Simulation summary

According to r²SCAN, monoclinic Ca₂GaIrO₆ (C2/m) has a B/G of 2.81, a longitudinal speed of sound of 6.48 km s⁻¹, a transverse elastic wave velocity vt of 3.18 km s⁻¹, a mean sound velocity vm of 3.57 km s⁻¹, a Debye temperature TD of 475 K and a minimum lattice thermal conductivity of 1.4 W m⁻¹ K⁻¹.